Compound, Space group, Theory, Result
AlAs, -, PBE+D3(BJ), volume of the conventional unit cell 182.2 Å³; number of atoms in the cell 8
Cs2RbInF6, Fm-3m, DFT (PBEsol), volume of the conventional unit cell 839.7 Å³; number of atoms in the cell 40; volume per atom 20.99 Å³
NiSb2, Pnnm, r2SCAN meta-GGA, volume of the conventional unit cell (Z = 2) 126.8 Å³
MoSeS, P-6m2, r²SCAN+rVV10, volume of the conventional unit cell (Z = 2) 115.9 Å³
GaNbO4, I41md, DFT (PBEsol), volume of the conventional unit cell 260.6 Å³; number of formula units Z 4; volume per atom 10.86 Å³
Na2ScSbSe2S2, P2/m, HSE06 hybrid DFT, volume of the conventional unit cell (8 atoms) 183.7 Å³; volume per atom 22.96 Å³
CuBiS2, R-3m, WC, "volume of the conventional unit cell (hexagonal axes, 12 atoms) 320.6 Å³"
TaNbAsP, Imm2, DFT (PBEsol), volume of the conventional unit cell (8 atoms) 130.5 Å³; volume per atom 16.31 Å³
MgZnS2, R-3m, DFT (PBE), volume of the conventional unit cell (hexagonal axes) 207.0 Å³; number of formula units Z 3
CaMgAsCl, R-3m, rVV10, volume of the conventional unit cell (hexagonal axes) 593.4 Å³; number of formula units Z 6
Bi10Se3, R-3m, r²SCAN+rVV10, volume of the conventional unit cell (hexagonal axes) 1281 Å³; number of formula units Z 3; volume per atom 32.84 Å³
BiHf3N2, P63/mmc, r2SCAN meta-GGA, volume of the conventional unit cell (Z = 2) 186.4 Å³
AuSbTe, C2/c, r2SCAN meta-GGA, volume of the conventional unit cell (24 atoms) 681.8 Å³; volume per atom 28.41 Å³
ScFeSi, Pnma, DFT (PBEsol), volume of the conventional unit cell (Z = 4) 170.5 Å³
thorianite (ThO2), -, r2SCAN meta-GGA, volume of the conventional unit cell (Z = 4) 175.8 Å³; volume per atom 14.65 Å³
Zn2CrN3, Cmc21, r2SCAN meta-GGA, volume of the conventional unit cell (Z = 4) 270.7 Å³